Simulation summary

MS0 predicts that tin substituting for aluminum (Sn_Al) (next to 3 Ni and 3 Pd) in Zr2PdNi3Al2 [P3m1, trigonal] (on 1 of 8 sublattice sites) has a DOS near E_F (about ±0.4 eV) of 0.571 states/eV per atom.
DFT (r2SCAN) predicts that Cs2CrClBr5 [I4mm, tetragonal] (ferromagnetic configuration) has a DOS near E_F (about ±0.4 eV) of 1.053 states/eV per atom, a spin polarisation in the vicinity of the Fermi level of 40.78 % and a max. atomic spin moment m_s of 2.836 Bohr magnetons.
HSE06+D3(BJ) predicts that SnMo3S2Se6 [P3m1, trigonal] has a DOS near E_F (about ±0.4 eV) of 0.145 states/eV per atom.
hybrid DFT (HSE06) predicts that NbRhPtCu [I-4m2, tetragonal] has a DOS near E_F (about ±0.4 eV) of 0.330 states/eV per atom.
optB88-vdW predicts that Pt substituting for Cu in CoAu2CuSn4 [P2/m] (1 in 4) has a DOS near E_F (about ±0.4 eV) of 0.495 states/eV per atom.
OFR2 predicts that hafnium substituting for titanium (Hf_Ti) (7-fold site) in Ti5Se4 [I4/m, tetragonal] (on 1 of 15 sublattice sites) has a DOS near E_F (about ±0.4 eV) of 0.770 states/eV per atom.
DFT-PBEsol gives Ba substituting for K in K2Sc2As2O [I4/mmm] (1 in 10) a DOS near E_F (about ±0.4 eV) of 0.108 states/eV per atom.
DFT-PBEsol gives GdCu2 [Imma, orthorhombic] a DOS near E_F (about ±0.4 eV) of 0.820 states/eV per atom, a spin polarisation in the vicinity of the Fermi level of -19.12 % and a max. atomic spin moment m_s of 7.025 Bohr magnetons.
TASK gives TiZrCN [R3m, rhombohedral] a DOS near E_F (about ±0.4 eV) of 0.272 states/eV per atom.
r2SCAN+SOC gives Ag2Sn [Cmcm, orthorhombic] a DOS near E_F (about ±0.4 eV) of 0.272 states/eV per atom.
vdW-DF predicts that a neutral vacant lithium site (Va_Li) (next to 4 Li and 4 Tl) in Li3Tl [Fm-3m, cubic] (32-site supercell) has a DOS near E_F (about ±0.4 eV) of 0.398 states/eV per atom.
DFT-PBEsol predicts that Ta3O8 [Pmma, orthorhombic] (-1.5% uniaxial strain parallel to [010]) has a DOS near E_F (about ±0.4 eV) of 0.420 states/eV per atom, an E_strained − E_unstrained of 5.103 meV atom⁻¹ and a uniaxial normal stress (compression negative) of -7.915 GPa.